DFT results

With r2SCAN meta-GGA, we obtain for HgZnSSe in R3m a unit cell volume (hexagonal axes) of 291.4 Å³ and a number of formula units Z of 3.
Calculations on tetragonal ZrInSe in P4/nmm, No. 129 with r2SCAN meta-GGA yield a volume of the unit cell of 131.2 Å³ and a number of formula units Z of 2.
Calculations on monoclinic CsAu2Bi2 in P21/m, No. 11 with r2SCAN+rVV10 yield a conventional cell volume (Z = 2) of 295.5 Å³.
With r2SCAN meta-GGA, we obtain for cubic ScMgNi4 in F-43m, No. 216 a volume of the conventional unit cell of 313.0 Å³ and a number of atoms in the cell of 24.